Computed values

When MgGa$_{2}$SiAs$_{4}$ (I$\bar{4}$2m) is calculated with r2SCAN, the valence-band Fröhlich constant is 0.196, the hole-polaron binding energy E$_{b}$ is 7.1 meV and the mean LO phonon frequency ω$_{LO}$ is 36 meV.

We ran r2SCAN+U on Ca3CoScO6 (R-3c) and found that its valence-band Fröhlich constant is 3.77, its hole-polaron binding energy E$_{b}$ is 266 meV, its polaron effective mass m$_{p}$* (holes) is 6.4 m0 and its mean LO phonon frequency ω$_{LO}$ is 67 meV.

We ran r2SCAN+rVV10 and r2SCAN on ScInSe3 (Cmc21) and found that its valence-band Fröhlich constant is 1.64, its hole-polaron binding energy E$_{b}$ is 41 meV and its mean LO phonon frequency ω$_{LO}$ is 24 meV.

We ran r2SCAN on La$_{2}$TeF$_{4}$ (R$\bar{3}$m) and found that its valence-band Fröhlich constant is 3.22, its hole-polaron binding energy E$_{b}$ is 131 meV and its mean LO phonon frequency ω$_{LO}$ is 38 meV.

When type-II clathrate Si (Fd-3m) is calculated with r2SCAN, the valence-band Fröhlich constant is 0.001, the hole-polaron binding energy E$_{b}$ is 0.037 meV, the polaron effective mass m$_{p}$* (holes) is 0.45 m0 and the mean LO phonon frequency ω$_{LO}$ is 35 meV.

When TlC$_{3}$H$_{2}$S (P$\bar{1}$) is calculated with r2SCAN, the valence-band Fröhlich constant is 3.82, the hole-polaron binding energy E$_{b}$ is 58 meV and the mean LO phonon frequency ω$_{LO}$ is 14 meV.

When Cu$_{4}$HfTe$_{4}$ (I$\bar{4}$2m) is calculated with r2SCAN+rVV10 and r2SCAN, the valence-band Fröhlich constant is 0.132, the hole-polaron binding energy E$_{b}$ is 3.0 meV, the polaron effective mass m$_{p}$* (holes) is 0.70 m0 and the mean LO phonon frequency ω$_{LO}$ is 22 meV.

We ran r2SCAN+rVV10 and r2SCAN on Cs$_{2}$UO$_{2}$Cl$_{4}$ (cesium uranyl chloride) (C2/m) and found that its valence-band Fröhlich constant is 13.4 and its mean LO phonon frequency ω$_{LO}$ is 20 meV.

When SrPbSiO4 (P212121) is calculated with r2SCAN, the valence-band Fröhlich constant is 6.35 and the mean LO phonon frequency ω$_{LO}$ is 46 meV.